DFT results

Crystal & Symmetry & System & Theory & Remark & Result \\
\hline
NbVS$_{2}$ & Pnma, no. 62 & - & r²SCAN & - & mean Bader atomic volume of niobium 14.1 Å3; mean Bader atomic volume of vanadium 10.5 Å3; mean Bader atomic volume of sulfur 19.4 Å3 \\
Y$_{3}$Pd$_{2}$PtIn$_{3}$ & P$\bar{6}$2m, no. 189 & - & r²SCAN & - & average partial charge on yttrium by Bader partitioning 1.69 e; average partial charge on palladium by Bader partitioning -1.58 e; average partial charge on platinum by Bader partitioning -1.60 e; average partial charge on indium by Bader partitioning -0.11 e \\
YCr$_{6}$Ge$_{6}$ & Amm2, no. 38 & - & r²SCAN & - & bulk modulus 84 GPa \\
SrPdPtBi2 & P21/m & - & r²SCAN+rVV10 & - & occupation n_4d per Pd atom 9.5; normalized first moment of the occupied Pd 4d projected density of states about E$_{F}$ -2.90 eV; occupation n_5d per Pt atom 9.2; normalized first moment of the occupied Pt 5d projected density of states about E$_{F}$ -3.31 eV; occupation n_6s per Bi atom 1.8; normalized first moment of the occupied Bi 6s projected density of states about E$_{F}$ -11.24 eV \\
FePt$_{6}$Cu$_{5}$ & Immm, no. 71 & - & r²SCAN & metallic, and in good metals electrons carry most of the heat & Pugh's ratio B/G 2.97; longitudinal sound velocity 4.45 km/s; speed of sound (transverse waves) 2.15 km/s; mean sound velocity v$_{m}$ 2.41 km/s; θ$_{Debye}$ 301 K; lower limit of lattice thermal conductivity 0.86 W/(m K) \\
Gd2Rh3Al & R-3m & - & rVV10+U & - & cell volume per atom 18.7 Å³/atom \\
BaRhIn$_{2}$ & Cmcm, no. 63 & - & r²SCAN & - & bare intraband plasma frequency ħω_p 3.86 eV; minimum Drude plasma frequency over polarization directions 2.98 eV; energy of the lowest plasmon mode 10.73 eV; quasi-static Q$_{LSPR}$ (−ε$_{1}$/ε$_{2}$) at 633 nm 0.22; solar absorptivity of the opaque material 43 %; luminous transmittance of a 10 nm thick film 36 % \\
Ag$_{2}$CuSbTe$_{4}$ & I$\bar{4}$2m, no. 121 & - & r²SCAN+rVV10 & - & DOS(E$_{F}$) (with SOC) 0.27 per eV per atom \\
BaYPt$_{2}$P$_{2}$ & P$\bar{3}$m1, no. 164 & - & r²SCAN & - & σ$_{abs}$/V for a small spherical nanoparticle in water at λ = 400–700 nm 24 μm²/μm³; σ$_{abs}$/V for a small spherical nanoparticle in water at λ = 700–1350 nm 6.4 μm²/μm³ \\
Mg$_{2}$MnSnO$_{6}$ & R3, no. 146 & at a temperature of 600 K & r²SCAN+U & - & median MFP of heat-carrying phonons 33 nm; median heat-carrier speed 4.2 km/s; median phonon scattering time for heat-carrying modes 6.7 ps \\
Mn3Ni2Pt3 & Immm & - & r²SCAN + SOC & - & Ni orbital moment for magnetization along the c axis 0.018 Bohr magnetons \\
Li$_{16}$O$_{7}$ & Fm$\bar{3}$m, no. 225 & - & r²SCAN & - & bulk modulus 72 GPa \\
Li$_{2}$(O$_{2}$)Br$_{2}$ & C2/m, no. 12 & - & r²SCAN+rVV10 & - & electron effective mass m* 13.00 m_e \\
Li$_{2}$BeS$_{2}$ & Ibam, no. 72 & - & r²SCAN & - & electron effective mass m* 0.81 m_e \\
SrBO$_{3}$ & P1, no. 1 & in the unit cell of BaBO$_{3}$ & r²SCAN & - & lowest optical-branch frequency at the BZ center (negative for an imaginary mode) 68.18 cm^-1; direction-averaged optical dielectric constant 2.533; zero-frequency electronic refractive index (directional average) 1.591 \\
Cu$_{2}$ZnCdV$_{2}$O$_{8}$ & C2/m, no. 12 & - & r²SCAN+D3(BJ)-ATM & - & calculated energy gap 1.18 eV \\
BaSrZn$_{10}$ & Pmmm, no. 47 & - & r²SCAN & - & V$_{zz}$(Ba) 4.36 ×10²¹ V/m²; η$_{Q}$(Ba) 0.22; Ba quadrupolar coupling constant C$_{Q}$ (absolute value) 24.9 MHz; max. NQR freq. (Ba) 12.5 MHz; V$_{zz}$(Sr) -0.79 ×10²¹ V/m²; η$_{Q}$(Sr) 1 \\
GaAlO3 & R32 & Ga vacancy & HSE06 & further charges may be stable & E(3+/2+) - E$_{VBM}$ 0.64 eV; E$_{CBM}$ - E(3+/2+) 5.40 eV; E(2+/+) - E$_{VBM}$ 0.98 eV; E$_{CBM}$ - E(2+/+) 5.05 eV; E(+/−) - E$_{VBM}$ 1.76 eV; E$_{CBM}$ - E(+/−) 4.27 eV \\
CaIn & Pm$\bar{3}$m, no. 221 & in the unit cell of CaLi & SevenNet-0 (machine-learned potential) & - & bulk modulus 24 GPa \\
Rb$_{3}$ZrSb$_{2}$Te$_{6}$ & C2/m, no. 12 & - & r²SCAN+rVV10 & - & volume magnetization μ$_{0M}$ 0.027 T; P(E$_{F}$) 100 % \\
Ga2Al3BAs6 & Cm & - & HSE06 & - & calculated direct gap E$_{g}$,dir 1.319 eV \\
Sn3Si4C3 & R3m & - & PET-OMat-S (machine-learned potential) & - & cell volume per atom 18.1 Å³/atom \\
Sc$_{4}$Mo$_{2}$Zn$_{3}$C$_{3}$ & C2/c, no. 15 & - & r²SCAN & - & scandium 3d density of states at the Fermi energy per eV per scandium atom 0.60; molybdenum 4d density of states at the Fermi energy per eV per molybdenum atom 0.75; zinc 3d density of states at the Fermi energy per eV per zinc atom 0.010; carbon 2p density of states at the Fermi energy per eV per carbon atom 0.19 \\
Te$_{4}$O$_{9}$ & R$\bar{3}$, no. 148 & O-site Cl, 18f site at (0.03, 0.18, 0.9), in equilibrium with the host's decomposition products & r²SCAN+rVV10 with HSE06 band edges & - & formation energy ΔE$_{f}$ with the Fermi level at the center of the bandgap 1.88 eV \\